[r2SCAN+rVV10 with HSE06 band edges] MgCdSe2 (P3m1), Mg on Cd's site, in the growth that favours it most: formation energy (E_F = E_g/2) = -0.01 eV
[r2SCAN+rVV10 with HSE06 band edges] AgBaSb (P6_3/mmc), point defect O_Sb, under the most favorable growth conditions for the defect: formation energy (E_F = E_g/2) = 2.76 eV
[r2SCAN+rVV10 with HSE06 band edges] Cd2Mg2Se3Te (C2), point defect Te_Se, Wyckoff position 4c at (0.25, 0.24, 0.26), growth conditions giving the defect its lowest formation energy: formation energy (E_F = E_g/2) = 0.25 eV
[r2SCAN+rVV10 with HSE06 band edges] rock-salt lead telluride, point defect V_Pb, under the most favorable growth conditions for the defect (remark: further charges may be stable): formation energy (E_F = E_g/2) = 0.08 eV
[r2SCAN+rVV10 with HSE06 band edges] AgIn2PSe2 (I-4m2), point defect N_Se, under the most favorable growth conditions for the defect (remark: further charges may be stable): formation energy (E_F = E_g/2) = 3.25 eV
[r2SCAN+rVV10 with HSE06 band edges] ordered SiSe1.5S0.5 (Cm), point defect Fe_Si, under the most favorable growth conditions for the defect (remark: further charges may be stable): formation energy (E_F = E_g/2) = 0.82 eV
[r2SCAN with HSE06 band edges] ordered Ba0.25Sr0.75F2 (Pm-3m), point defect V_F, under the most favorable growth conditions for the defect: formation energy (E_F = E_g/2) = -2.00 eV
[r2SCAN with HSE06 band edges] ordered Mg0.25Zn0.75O (Pmn2_1), point defect O_i, under the most favorable growth conditions for the defect: formation energy (E_F = E_g/2) = 2.83 eV
[r2SCAN with HSE06 band edges] O4Sn2Ti (P4_2/mbc), point defect Sn_i, under the most favorable growth conditions for the defect (remark: further charges may be stable): formation energy (E_F = E_g/2) = 2.81 eV
[r2SCAN+rVV10 with HSE06 band edges] AgGaSeTe (Cc), point defect H_i, under the most favorable growth conditions for the defect: formation energy (E_F = E_g/2) = 1.70 eV
[r2SCAN with HSE06 band edges] Sc2(CN2)3 (R-3c), Zr on Sc's site, in equilibrium with the phases into which the crystal would decompose (remark: further charges may be stable): formation energy (E_F = E_g/2) = 0.48 eV
[r2SCAN with HSE06 band edges] Ag3BO3 (silver orthoborate) (R-3c), point defect Si_B, host decomposition products as atomic reservoirs: formation energy (E_F = E_g/2) = 2.80 eV
[r2SCAN+rVV10 with HSE06 band edges] Cu2MgSSiTe3 (Cm), point defect F_Te, 4b position, fractional coordinates 0.13, 0.24, 0.74, optimal growth conditions for forming the defect: formation energy (E_F = E_g/2) = 2.43 eV
[r2SCAN with HSE06 band edges] BaO3Sn2 (C2/c), point defect Sb_Sn, under the most favorable growth conditions for the defect (remark: further charges may be stable): formation energy (E_F = E_g/2) = 0.65 eV
[r2SCAN+rVV10 with HSE06 band edges] Ba2GeP2 (P2_1/c), point defect C_P, 4e site at (0.24, 0.6, 0.66), most favorable growth conditions for the defect: formation energy (E_F = E_g/2) = 2.97 eV
[r2SCAN with HSE06 band edges] BaMo4O16P2 (I-42m), point defect Cl_O, 8i site at (0.14, 0.14, 0.22), under the growth conditions most favorable for the defect (remark: further charges may be stable): formation energy (E_F = E_g/2) = 1.55 eV